DFT results

compound	space group	system	method	result
InNi4Nd(110)	F-43m	-	RPBE	C adsorption energy (RPBE) 1.75 eV; O adsorption energy (RPBE) -0.25 eV; RPBE adsorption energy difference E_ads(C) − E_ads(O) 2.01 eV
Ni2B	I4/mcm	(211) surface	RPBE	C adsorption energy (RPBE) 2.30 eV; O adsorption energy (RPBE) -0.34 eV; RPBE adsorption energy difference E_ads(C) − E_ads(O) 2.64 eV
TbCoC2	Amm2	(100) surface	RPBE	C adsorption energy (RPBE) 2.45 eV; ΔE_ads(CH3) at the RPBE level 0.08 eV; ΔE_C* − ΔE_CH3* from RPBE 2.37 eV
Pd3Hf(111)	Pm-3m	-	RPBE	C adsorption energy (RPBE) 3.82 eV; O adsorption energy (RPBE) -0.19 eV; RPBE adsorption energy difference E_ads(C) − E_ads(O) 4.02 eV
Ni2MoP3(0001)	P-6m2	-	RPBE	C adsorption energy (RPBE) 2.73 eV; O adsorption energy (RPBE) 0.11 eV